Simulation summary

| Compound | Space group | System | Theory | Remark | Result |
|---|---|---|---|---|---|
| Zr2Ni2AlSb | I-42d | hole-type charge carriers | r²SCAN+SOC | The undoped crystal's own electrons and holes change the coefficient by 10 μV/K or more up to 10¹⁹ per cm³ at 600 K and up to 10²⁰ at 900 K, and the second set's often at heavier doping and lower temperature too. Those values, of which some even have their sign reversed, hang on the gap, and on giving electrons and holes the same relaxation time. HSE06 gives these bands a gap of 0.71 eV | Seebeck coefficient (1e+18 cm⁻³ doping, 600 K) 115 μV/K; Seebeck coefficient (1e+19 cm⁻³ doping, 600 K) 572 μV/K; Seebeck coefficient (1e+20 cm⁻³ doping, 600 K) 392 μV/K; Seebeck coefficient (1e+21 cm⁻³ doping, 600 K) 201 μV/K |
| GePO3F | P21/c | - | r²SCAN+rVV10 | - | exfoliation energy per unit area 17.0 meV/Å²; E_exfol/atom 39 meV/atom; monolayer ionization energy 7.17 eV; electron affinity (EA) of a single layer 2.22 eV; monolayer thickness between outermost atomic centers 4.75 Å |
| Ba4Ti11O26 | P1 | - | r²SCAN | signs depend on the cell's orientation | r12 0.59 pm/V; r41 -0.41 pm/V; r63 -0.29 pm/V; r43 -0.20 pm/V; r52 0.17 pm/V; r62 0.04 pm/V |
| Tl3Mn2Br8 | C2/m | - | HSE | - | maximum magnitude of the atomic-sphere moment μ(Mn) 4.28 μB |